DFT results

EuTa$_2$WSe$_6$ [P-6, hexagonal], temperature: 300 by Boltzmann equation in PET-OMat, on a structure that the potential relaxed and DFT didn't → κ$_C$/(κ$_P$ + κ$_C$) at room temperature (phonon BTE, ML potential) 0.88 %, four-phonon scattering fraction for heat-carrying phonons at room temperature (BTE, MLIP) 4.2 %, thermal-conductivity-weighted median phonon mean free path at room temperature from the BTE with a machine-learning interatomic potential 53.2 nm, a-axis lattice thermal conductivity at room temperature (BTE, machine-learned potential) 6.90 W/mK, κ$_{ph}$,b (300 K, MLIP + BTE) 6.90 W/mK, κ$_{ph}$ ∥ c (300 K, BTE, ML potential) 2.44 W/mK